Compound  Space group  System  Theory  CTE anisotropy Δα (max − min over a, b and c) between 300 K and 1200 K, from MD using a DFT-corrected force field [ppm/°C]  Magnitude of the mean CLTE, 300 K to 1200 K [ppm/°C]
HfSiO4  I41/amd  temperature: 1200  PET-MAD corrected by r2SCAN  3.2  5.3